DFT results

HSEsol gives Al₂CuNaTe₄ in I4̄2m an atomic volume of 29.7 A^3/atom.

r2SCAN+rVV10 predicts that LaPtSb in P63mc has an atomic volume of 25.1 A^3/atom.